DFT results

Ti₂VSn₂S₁₀ (C2/m) / r2SCAN (remark: another spin order may be lower) / magnetic moment 1.01 μB per formula unit
GeB₂Se₅ (P4̄m2) / r²SCAN+rVV10 / magnetic moment per formula unit 0.00 μB
TlCu₂TcCl₈ (P1̄) / r²SCAN+U+rVV10 / net moment 0.00 μB/formula unit
CuInP₂Se₆ (R3) / HSE06+D3 / magnetic moment per formula unit 0.00 μB
W₂NiPt₃ (Cm) / r2SCAN / magnetic moment per formula unit 0.00 μB
Sc2MnNiO6 (P21/c) / PBEsol / total spin moment 5.0 μB/formula unit
sinhalite (MgAlBO₄) / r²SCAN+rVV10 / net magnetic moment 0.00 μB per formula unit
ferrosilite (FeSiO₃) (Pbca) / PBE+U (remark: in its own antiferromagnetic order) / total magnetic moment 0.00 μB/formula unit
BaV₄O₉ (P2/c) / HSE06 (remark: the magnetic order is undecided) / magnetic moment per formula unit 0.00 μB
C1b MnPtSn / MS2 / net magnetic moment 3.95 μB per formula unit
CaAcOsO₆ (P312) / r2SCAN / magnetic moment per formula unit 1.00 μB
NiIr₄CuGa₂ (P4/mmm) / r2SCAN / total spin moment 2.14 μB/formula unit
rhombohedral BiAlO3 (R3c) / r²SCANh / total spin moment per formula unit 0.00 μB
NpB₁₂ (Fm3̄m) / LDA / total magnetic moment 2.90 μB per formula unit
Mg₂NdSi₂ (P4/mmm) / r2SCAN (remark: other calculations of this phase find no net moment) / magnetic moment 3.46 μB per formula unit
KHgCoCl6 (C2) / r²SCAN+U+rVV10 / magnetic moment 0.00 μB/formula unit
ZnInAsTe (Pmn2₁) / r2SCAN / magnetic moment 0.00 μB/formula unit
NaLaSnTe₃ (Imm2) / r²SCAN+rVV10 / net magnetic moment 0.00 μB/formula unit
Co2C (Pnnm) / r2SCAN / total spin moment 0.00 μB per formula unit
BaMnF5 (P212121) / r²SCAN+U / magnetic moment 4.00 μB/formula unit
Sr2YBiSe5 (P-1) / r2SCAN / magnetic moment 0.00 μB/formula unit
Ga2GeSe (P-3m1) / HSE06 / total magnetic moment 0.00 μB per formula unit
BaNiP (P6₃/mmc) / PBE / total spin moment per formula unit 0.00 μB
Pt₃TlAs (P4mm) / r2SCAN / net moment per formula unit 0.00 μB
Ir3Ga (Fm-3m) / PBEsol+SOC / magnetic moment 0.08 μB per formula unit
Fe2O3 (Imma) / r²SCAN+U / magnetic moment 2.5 μB per formula unit
Rh2AsO6 (Pnnm) / r2SCAN / total spin moment 1.00 μB/formula unit
Cu₄V₃SbO₈ (C2/m) / PBE+U (remark: another spin order may be lower) / magnetic moment 2.00 μB per formula unit
InGeSe₃ (R3̄) / r²SCAN+rVV10 / total magnetic moment per formula unit 0.00 μB
ScMnCo₂ (P3m1) / r2SCAN / total magnetic moment 5.9 μB per formula unit
BaRuO4 (I41/amd) / LDA / net magnetisation per formula unit 0.00 Bohr magnetons
Sc₂Rh₂In (P4/mbm) / r2SCAN / total spin moment 0.00 μB per formula unit